compound, space group, case, theory, result, lab value
Cu3 Po3 Se1 Ta1, #160, -, "r2SCAN, harmonic, at constant volume", harmonic heat capacity at 298 K by r2SCAN 192.8 J/(mol K), -
Al3 V2, -, "(100)-oriented film, approximately 9 Å thick, {310} in cubic notation", PBEsol+DMFT, electronic heat capacity coefficient γ 13.725 mJ/(mol K²), -
Al1 Cu8 Zn2, #71, -, DFT-r2SCAN, energy above hull 82 meV/atom; cohesive energy 3.47 eV/atom; states at Fermi level 0.32 per eV per atom; unenhanced Sommerfeld coefficient 8.2 mJ/(mol K²); density 7.93 g/cm³, -
zirconium (Zr), #194, -, DFT-r2SCAN, energy above hull 68 meV/atom; cohesive energy 5.62 eV/atom; states at Fermi level 1.46 per eV per atom; unenhanced Sommerfeld coefficient 3.44 mJ/(mol K²); density 6.42 g/cm³, "Zr (hex, P63/mmc): Sommerfeld coefficient 2.8 mJ/(mol K²); Zr (hexagonal, P63/mmc): cohesive energy 6.25 eV per atom; Zr (α, hcp, P63/mmc): density 6.5 g/cm³ (298 K)"
Se2 Sn2 Te1, #166, -, r2SCAN+rVV10, energy above hull 53 meV/atom; cohesive energy 3.30 eV/atom; states at Fermi level 0.45 per eV per atom; unenhanced Sommerfeld coefficient 5.30 mJ/(mol K²); density 6.27 g/cm³; formation energy with spin-orbit coupling -0.325 eV/atom, -
ordered W0.25Mo0.75O2, #71, at the lattice parameters of WTi3O8, PBEsol+DMFT, electronic heat capacity coefficient γ 7.137 mJ/(mol K²), -
Ge1 S6 Ti2 Zn1, #74, -, "PET-MAD, harmonic, at constant volume, on a structure that the potential relaxed and DFT didn't", harmonic heat capacity at 298 K by a learned potential 227 J/(mol K), -
Al1 Li1 Mo1 Os1, #216, -, DFT-r2SCAN, energy above hull 0.0 meV/atom; cohesive energy 5.07 eV/atom; states at Fermi level 0.07 per eV per atom; unenhanced Sommerfeld coefficient 0.68 mJ/(mol K²); density 9.66 g/cm³; formation energy with spin-orbit coupling -0.333 eV/atom, -